DFT results

crystal & space group & theory & result \\
\hline
Sr2Al7GaS14 & P1 & r2SCAN+rVV10 & unit-cell volume 576.6 Å³; number of formula units Z 1; volume per atom 24.02 Å³ \\
InS (indium monosulfide) & R3m, no. 160 & PET-OMat-S+D3(BJ) (machine-learned potential) & unit-cell volume (hexagonal axes) 313.9 Å³; number of atoms in the cell 12 \\
V7(BO3)8 & R-3, no. 148 & r2SCAN+U & unit-cell volume (hexagonal axes) 1080 Å³; number of formula units Z 3; volume per atom 9.230 Å³ \\
NaLiMn2O4 & P2/m, no. 10 & GGA-PBE & unit-cell volume 84.14 Å³; number of formula units Z 1; volume per atom 10.52 Å³ \\